Simulation summary

At the r2SCAN level, orthorhombic IrRu2Cr in Pnma, #62 shows a minimum Ru–Ir interatomic distance of 2.63 Å and a minimum Cr–Ru interatomic distance of 2.64 Å. According to r2SCAN, tetragonal GaIn3Ag4Ba2 in P-4m2, #115 has a minimum Ag–Ga interatomic distance of 2.79 Å, a minimum Ag–In interatomic distance of 2.79 Å and a minimum Ba–In interatomic distance of 3.68 Å. According to r²SCAN+rVV10, monoclinic Np2H2BrCl3 in Pm, #6 has a minimum Np–H interatomic distance of 2.25 Å, a minimum H–Cl interatomic distance of 2.83 Å, a minimum Np–Cl interatomic distance of 2.83 Å and a minimum H–Br interatomic distance of 2.96 Å. According to r2SCAN, trigonal ReNa3O5 in P3_121, #152 has a minimum Re–O interatomic distance of 1.77 Å and a minimum Na–O interatomic distance of 2.30 Å. At the r2SCAN level, orthorhombic Mg14YSb in Amm2, #38 shows a distance between nearest magnesium atoms of 3.09 Å and a minimum Y–Sb interatomic distance of 3.14 Å. According to r2SCAN, monoclinic Zn2Ca3Ge2 in C2/m, #12 has a minimum Zn–Ge interatomic distance of 2.54 Å and a minimum Ca–Zn interatomic distance of 3.02 Å. According to r²SCAN+U+rVV10, Ag5CuCl8 in I-4 has a minimum Cu–Cl interatomic distance of 2.29 Å and a minimum Ag–Cl interatomic distance of 2.58 Å. According to r2SCAN, orthorhombic PuNaO3 in Pnma, #62 has a minimum Pu–O interatomic distance of 2.07 Å and a minimum Na–O interatomic distance of 2.39 Å. At the r2SCAN level, tetragonal AgCu3Sr2Sb4 in P-4m2, #115 shows a minimum Cu–Sb interatomic distance of 2.56 Å, a minimum Ag–Sb interatomic distance of 2.77 Å and a minimum Sr–Sb interatomic distance of 3.45 Å. At the r2SCAN level, rhombohedral AlGa2Au4Ca in R-3m, #166 shows a minimum Au–Ga interatomic distance of 2.55 Å, a minimum Au–Al interatomic distance of 2.63 Å and a minimum Ca–Au interatomic distance of 3.19 Å. According to r2SCAN, orthorhombic FeScSi2 in Pbam, #55 has a minimum Fe–Si interatomic distance of 2.32 Å, a distance between nearest silicon atoms of 2.35 Å and a minimum Sc–Si interatomic distance of 2.67 Å. According to r²SCAN+rVV10, orthorhombic SnMnBaS4 in Fdd2, #43 has a minimum Mn–S interatomic distance of 2.37 Å, a minimum Sn–S interatomic distance of 2.38 Å and a minimum Ba–S interatomic distance of 3.23 Å. According to r²SCAN+rVV10, monoclinic PuLa2SrAs4 in P2/m, #10 has a minimum Pu–As interatomic distance of 2.94 Å, a minimum La–As interatomic distance of 3.02 Å and a minimum Sr–As interatomic distance of 3.08 Å. At the r²SCAN+rVV10 level, orthorhombic Ac3SbS6 in Cmc2_1, #36 shows a minimum Sb–S interatomic distance of 2.48 Å and a minimum Ac–S interatomic distance of 2.91 Å. At the r2SCAN level, Na2AmO2(BO3) in Cmcm shows a minimum B–O interatomic distance of 1.36 Å, a minimum Am–O interatomic distance of 1.88 Å and a minimum Na–O interatomic distance of 2.37 Å. According to r2SCAN, LaPtP in P63/mmc has a minimum Pt–P interatomic distance of 2.45 Å, a minimum La–P interatomic distance of 3.17 Å and a minimum La–Pt interatomic distance of 3.17 Å.